First-principles data

Formula  Symmetry  System  Method  Remark  Unpaired electrons (charge 0)  Unpaired electrons (charge -1)
C11H13ClN2O2  P2_1, #4  missing nitrogen atom, on the 2a site, fractional coordinates 0.15, 0.18, 0.61  r2SCAN+rVV10 with HSE06 band edges  further charges may be stable  1  0.00